Hf1 La3 Li1 O9 Ti1 in P3c1 was studied in r²SCAN, where its magnetization M equals 0.0 μB per atom.
K2 Li2 Np1 Te4 in C2/m was studied in r2SCAN+rVV10, where its magnetization M equals 0.0 μB per atom.